Calculated properties

[DFT-r2SCAN] tetragonal Pd3Pb3Bi4 [P4/m], slab: large (remark: −0.87 eV on another face): adsorption energy of CO calculated with the r²SCAN functional = -1.48 eV
[DFT-r2SCAN] hexagonal TiMnAs(11-21) surface [P-62m]: adsorption energy of CO calculated with the r²SCAN functional = -2.07 eV, E_ads(C) from r2SCAN = 1.70 eV, ΔE(C*) − ΔE(CO*) computed with r2SCAN = 3.77 eV